Formula & Space group & Case & Method & Remark & Result \\
\hline
HfW15Ru48 & Fmm2 & - & r2SCAN meta-GGA & - & E_form -0.06 eV per atom \\
film of HfS2(0001) (P-3m1) on MoTe2(0001) (P63/mmc) & - & - & r2SCAN+rVV10 with HSE06 band edges & - & ΔEv (film relative to the substrate) -1.05 eV; ΔEc (film relative to the substrate) -0.410 eV \\
PdCu2Al3 & P4/mmm & - & r2SCAN+rVV10 & - & average volume per atom 13.3 Å3/atom \\
Sc2ZrO & P63/mmc & - & WC & doubtful: it includes the strain energy of another functional's geometry & E_form -1.55 eV per atom \\
Ca3ZnGe5O14 & P321 & at 300 K & r2SCAN meta-GGA & - & lattice thermal conductivity along the a axis 1.3 W/m·K; lattice contribution to the b-axis thermal conductivity 1.3 W/m·K; LTC along the c-axis 1.8 W/m·K \\
Zr2Al3 & P4/m & - & r2SCAN meta-GGA & - & main component Vzz of the EFG tensor at Zr -4.15 ×10²¹ V/m²; quadrupole asymmetry parameter for zirconium 0.74; abs(CQ) for Zr 17.7 MHz; highest zero-field quadrupole resonance frequency of the Zr nuclei 4.88 MHz \\
Nb2Mn3Ga & C2 & - & r2SCAN meta-GGA & - & main component Vzz of the EFG tensor at Nb 2.81 ×10²¹ V/m²; quadrupole asymmetry parameter for niobium 0.86; abs(CQ) for Nb 21.7 MHz; highest zero-field quadrupole resonance frequency of the Nb nuclei 3.39 MHz; main component Vzz of the EFG tensor at Ga -2.69 ×10²¹ V/m²; quadrupole asymmetry parameter for gallium 0.15 \\
C6H12CaO14P2 & P-1 & electrons & HSE06 with spin–orbit coupling & - & Seebeck coefficient (1e+18 cm⁻³ doping, 900 K) -729 μV K⁻¹; Seebeck coefficient (1e+19 cm⁻³ doping, 900 K) -530 μV K⁻¹; Seebeck coefficient (1e+20 cm⁻³ doping, 900 K) -331 μV K⁻¹; Seebeck coefficient (1e+21 cm⁻³ doping, 900 K) -127 μV K⁻¹ \\
BeSiAsP & I212121 & - & r2SCAN meta-GGA & signs depend on the cell's orientation & piezoelectric stress constant (e14) -0.18 C/m2; piezoelectric stress constant (e25) -0.18 C/m2; piezoelectric stress constant (e36) -0.16 C/m2 \\
NaMnAs & P4/nmm & - & r2SCAN+rVV10 & - & E_form -0.67 eV per atom \\
GaCrSnO6 & P42nm & - & r2SCAN+U & - & shear modulus μ 101 GPa; Young's modulus E 261 GPa; negative ratio of transverse to axial strain 0.29; crystal density 5.96 g/cc; bulk modulus 204 GPa; Ranganathan–Ostoja-Starzewski anisotropy index 1.3 \\
MgNiPt6 & P4/mmm & - & r2SCAN meta-GGA & - & Ni-3d N(EF) per eV per Ni atom 1.29; Pt-5d N(EF) per eV per Pt atom 0.85 \\
IrCuZn & C2/m & - & r2SCAN meta-GGA & - & bare conduction-electron plasma energy Ep 4.04 eV; minimum Drude plasma frequency over polarization directions 3.48 eV; first (lowest) plasmon energy 16.06 eV; total solar absorptance of an opaque surface 38 %; VLT (10 nm film) 20 %; hyperbolic spectral bandwidth Δ(ħω) 0.00 eV \\
cubic Y2O3 & Ia-3 & N-for-O substitution next to a Si-for-Y substitution (N_O–Si_Y) & HSE06 hybrid DFT & N_O–Si_Y(+5) has rearranged away from the named sites; N_O–Si_Y(+5) may not be converged & binding energy Eb (isolated defects minus complex) for (N_O-Si_Y) (q = +5) formed from N_O (q = +4) + Si_Y (q = +1) 0.98 eV \\
Pb(PF6)Br & P1 & - & r2SCAN meta-GGA & - & energy above the convex hull 32 meV atom⁻¹; energy of cohesion 3.89 eV per atom; crystal density 4.72 g/cc; DFT+SOC formation energy -2.430 eV per atom \\
Ba4PBr5 & Immm & - & r2SCAN+D3(BJ)-ATM+SOC & doubtful: it includes the strain energy of another functional's geometry & E_form -2.37 eV per atom \\